Simulation summary

Crystal	Method	Freeze-out temperature Tf [K]
Si with 1.5×10¹³ cm⁻³ Ga at +0.42% strain	effective-mass theory with HSE06 parameters and dopant level, in ionisation statistics	53.3